Simulation summary

Zn6MgS6Se (R3m, no. 160)
functional: DFT-r2SCAN
heat of formation: -1.06 eV atom⁻¹

copper hafnium sulfide Cu4HfS4 (I-42m, no. 121)
functional: DFT-r2SCAN
distance to the convex hull: 57 meV/atom
energy of cohesion: 4.45 eV atom⁻¹
density ρ: 5.69 g/cm³
formation energy per atom including spin-orbit coupling: -0.699 eV atom⁻¹

orthorhombic Si2N2O(110) on ferroelectric orthorhombic ZrO2(100)
functional: r2SCAN+rVV10
work per unit area to separate the interface into two free surfaces: 2.68 J m⁻²
shortest distance across the interface: 1.66 Å
interface dipole potential: 0.66 eV

Ruddlesden-Popper dibarium stannate (I4/mmm, no. 139)
functional: GW (G₀W₀@HSE06)
theoretical minimum direct band gap: 5.339 eV

calcium rhodium iridium boride Ca2Rh3Ir3B4 (P2/m, no. 10)
functional: DFT-r2SCAN
reflectance (λ = 450 nm): 41 %
reflectance (λ = 550 nm): 48 %
reflectance (λ = 633 nm): 44 %
reflectance (λ = 650 nm): 44 %

baddeleyite (zirconium(IV) oxide), La–Hf complex (La_Zr–Hf_Zr)
functional: DFT-r2SCAN
binding energy Eb (energy cost of separating the pair) for Hf_Zr⁰ + La_Zr⁰ -> (Hf_Zr-La_Zr)⁰: 0.04 eV
binding energy Eb (energy cost of separating the pair) for Hf_Zr⁰ + La_Zr⁻ -> (Hf_Zr-La_Zr)⁻: 0.01 eV

FeSb4O12 (P1, no. 1)
functional: r2SCAN+U
bulk modulus B0: 118 GPa

Ba3Br2F4 (I4/mmm, no. 139)
functional: DFT-r2SCAN
average atomic basin volume of barium from Bader analysis: 24.6 Å3
average atomic basin volume of bromine from Bader analysis: 36.7 Å3
average atomic basin volume of fluorine from Bader analysis: 15.7 Å3